Computed values

In2Te3Se2 (space group Cm) by r2SCAN+rVV10 -> cell volume V 442.5 Å³, number of formula units Z 2, volume per atom 31.61 Å³
Zr₅AgIn₄ (space group P4/mmm, No. 123) by r2SCAN+rVV10 -> cell volume V 212.2 Å³, number of formula units Z 1